Calculated properties

Task: estimate the SevenNet-l3i5 (machine-learned potential) result for TaSm6O12 (R-3, No. 148).
Answer: mean atomic volume 14.9 Å^3/atom

Task: estimate the r2SCAN with spin–orbit coupling result for WCrIn2O8 (Cmmm, No. 65).
Answer: Cr orbital moment for magnetization along [1 0.01 0] -0.052 μB and chromium orbital moment m_orb for S ∥ c -0.024 μB

Task: estimate the r2SCAN+rVV10 result for ULa2Sr3As6 (C2/m, No. 12).
Answer: hull distance 40 meV per atom, cohesion energy 4.66 eV per atom, ρ_calc 5.86 g/cm3 and formation energy E_f calculated with spin–orbit coupling (SOC) -1.462 eV per atom

Task: estimate the r2SCAN+rVV10 result for Mo2Bi2O7 (Fd-3m, No. 227).
Answer: maximum local moment m_max 1.14 μB, magnetization 0.33 T, magnitude of the spin polarization at the Fermi level 100 % and energy of the lowest non-ferromagnetic order relative to the ferromagnetic state 13.8 meV per magnetic atom

Task: estimate the r2SCAN+U result for UBaCsCl6 (P-31c, No. 163).
Answer: magnitude of e²qQ/h at the Ba site 29.8 MHz, position of the highest-frequency peak in the barium NQR spectrum 14.9 MHz, Cl-site V_zz 2.55 ×10²¹ V/m², asymmetry parameter of the electric field gradient at Cl 0.86, magnitude of e²qQ/h at the Cl site 5.05 MHz and position of the highest-frequency peak in the chlorine NQR spectrum 2.82 MHz

Q: What does r2SCAN with spin–orbit coupling give for electrons in Ba2LaTaO6 (R-3)?
A: The Seebeck coefficient S at T = 600 K and doping concentration 1e+18 cm⁻³ is -736 μV K⁻¹, the Seebeck coefficient S at T = 600 K and doping concentration 1e+19 cm⁻³ is -538 μV K⁻¹, the Seebeck coefficient S at T = 600 K and doping concentration 1e+20 cm⁻³ is -341 μV K⁻¹ and the Seebeck coefficient S at T = 600 K and doping concentration 1e+21 cm⁻³ is -151 μV K⁻¹.

Q: What does SevenNet-0 (machine-learned potential) give for MgGe5 (P-62m)?
A: The formation energy is 0.16 eV per atom.

Task: estimate the DFT (PBEsol) result for Al2VTi (P4/mmm, No. 123).
Answer: basal-plane resistivity scaling figure of merit (ρ_0λ) 10.70 10⁻¹⁶ Ω m² and (ρλ)_c 10.12 10⁻¹⁶ Ω m²

Q: What does DFT (r2SCAN) give for Ga4Pd3Sr2Si (P-4m2, No. 115)?
A: The Sr-site V_zz is 2.74 ×10²¹ V/m², the asymmetry parameter of the electric field gradient at Sr is 0.68, the magnitude of e²qQ/h at the Sr site is 20.2 MHz, the position of the highest-frequency peak in the strontium NQR spectrum is 3.24 MHz, the Si-site V_zz is -3.58 ×10²¹ V/m² and the asymmetry parameter of the electric field gradient at Si is 0.00.

Task: estimate the DFT (r2SCAN) result for Ni5Ti3P4 (Pm, No. 6).
Answer: Bader volume averaged over Ti sites 9.3 Å3, Bader volume averaged over Ni sites 10.9 Å3 and Bader volume averaged over P sites 15.4 Å3

Q: What does r2SCAN+U give for KNiH9C2O10 (P-1, No. 2) (remark: has imaginary modes)?
A: The frequency of the most unstable phonon mode is -494 cm-1, the high-frequency edge of the phonon DOS is 3571 cm-1 and the highest zone-center longitudinal optical phonon frequency is 3571 cm-1.

Task: estimate the DFT (r2SCAN) result for ferroelectric lithium niobate (R3c, No. 161) (-1% biaxial strain in the (0001) plane).
Answer: frequency of the lowest Γ-point optical mode (negative values denote imaginary frequencies) 160.6 cm-1, one-third of the trace of the high-frequency dielectric tensor 4.918, direction-averaged n(0) 2.218 and birefringence (n_e − n_o) -0.044
In the lab, unstrained LiNbO3 (R3c) shows an electronic permittivity of 4.5 (single crystal, at 1060 nm, square of refractive index at 1.06 um), a refractive index of 2.2 (at 1060 nm, 298 K) and a size of the birefringence of 0.09 (single crystal, at 589 nm).

Q: What does r2SCAN+U give for Mn8BiLa3O20 (Pm, No. 6)?
A: The hull distance is 0.0 meV per atom, the ρ_calc is 6.02 g/cm3 and the formation energy E_f calculated with spin–orbit coupling (SOC) is -2.410 eV per atom.

Task: estimate the hybrid DFT (HSE06) result for hexagonal titanium diboride (+2.25% shear strain between [1-100] and [11-20]).
Answer: theoretical bandgap energy 0.00 eV
As measured, unstrained TiB2 (P6/mmm) has a band gap of 0 eV (a metal, no gap).

Q: What does PBEsol+D3(BJ) give for Al3AgAs2Se2 (P-4m2, No. 115) (remark: doubtful: it includes the strain energy of another functional's geometry)?
A: The formation energy is -0.41 eV per atom.

Q: What does DFT (r2SCAN) give for Co4SrSi6 (I-42m, No. 121)?
A: The real part of the relative permittivity at 633 nm is 19 and the imaginary part of the dielectric function at 633 nm is 18.

Q: What does DFT (r2SCAN) give for the GaInIrNiAc (112) surface (P4/nmm, No. 129) (remark: on (112), C next to Ac and Ni, H to Ni)?
A: The CH4 dissociated-state energy with the fragments next to each other (r2SCAN meta-GGA) is 0.53 eV.

Q: What does mBEEF give for Pb2SbBr (R-3m)?
A: The mean atomic volume is 34.0 Å^3/atom.

Q: What does rVV10 give for ordered PtSe1.8Te0.2 (Cm, No. 8)?
A: The mean atomic volume is 22.3 Å^3/atom.

Q: What does r2SCAN with HSE06 band edges give for Si vacancy in RuSi4P4 (P1) (site 1a at 0.84 0.97 0.69) (remark: further charges may be stable)?
A: The PL FWHM (300 K, hole capture, initial charge -1) is 0.25 eV.

Q: What does r2SCAN+rVV10 with HSE06 band edges give for a MnTe(0001) (P6_3/mmc)/RbYS2(0001) (R-3m) junction?
A: The valence-band offset (MnTe minus RbYS2) is -0.506 eV and the conduction-band offset (MnTe minus RbYS2) is -2.66 eV.

Q: What does G0W0 with spin-orbit coupling give for ordered Sr0.75Ca0.25B2O4 (Pba2, No. 32)?
A: The theoretical bandgap energy is 8.35 eV.

Task: estimate the PET-OMAD-S (machine-learned potential) result for In4PAsSb2 (R3m).
Answer: mean atomic volume 30.6 Å^3/atom

Q: What does DFT (r2SCAN) give for Al3Cu2La (P6/mmm, No. 191)?
A: The resistivity ρ at 300 K is 16.3 micro-ohm cm.

Task: estimate the PET-MAD-S 1.6 (machine-learned potential) result for CsLiCdF6 (P312).
Answer: mean atomic volume 18.2 Å^3/atom

Task: estimate the DFT (r2SCAN) result for Zn4Au4Y3 (Immm, No. 71).
Answer: Bader volume averaged over Y sites 15.7 Å3, Bader volume averaged over Au sites 26.9 Å3 and Bader volume averaged over Zn sites 16.4 Å3

Q: What does r2SCAN with HSE06 band edges give for germanium on the lanthanum site (Ge_La) in CuLa3GeS7 (P6_3, No. 173)?
A: The E(+1/0) - E_VBM is 0.48 eV, the E_CBM - E(+1/0) is 2.23 eV, the E(0/-1) - E_VBM is 0.65 eV and the E_CBM - E(0/-1) is 2.06 eV.

Task: estimate the DFT (r2SCAN) result for ZnPt9Sb2 (P4/mmm, No. 123).
Answer: Zn-site V_zz 0.33 ×10²¹ V/m², asymmetry parameter of the electric field gradient at Zn 0.00, magnitude of e²qQ/h at the Zn site 0.976 MHz, position of the highest-frequency peak in the zinc NQR spectrum 0.293 MHz, Sb-site V_zz 2.15 ×10²¹ V/m² and asymmetry parameter of the electric field gradient at Sb 0.00

Q: What does DFT-LDA give for WPtBaO6 (P312, No. 149)?
A: The mean atomic volume is 14.8 Å^3/atom.

Q: What does DFT (r2SCAN) give for the Zn4Mg4La3 (121) surface (Immm, No. 71) (Mg termination above Zn)?
A: The work function is 3.36 eV.

Task: estimate the DSH result for rhombohedral AlBiO3 (-1.2% uniaxial strain along [11-20]).
Answer: theoretical bandgap energy 4.84 eV

Task: estimate the r2SCAN+rVV10 result for NpBaK2Se4 (P2/m, No. 10).
Answer: neptunium site moment 3.07 μB